BaMgTe$_2$ (I$\bar{4}$2d, #122) by HSEsol → total magnetic moment per atom 0.00 μB per atom
Ti$_3$VMo$_3$ (P2/m, #10), without spin polarization by r2SCAN+rVV10 → crystal density 7.38 g/cm³, E$_{coh}$ per atom 5.44 eV per atom, electronic DOS g(E$_F$) 1.128 per eV per atom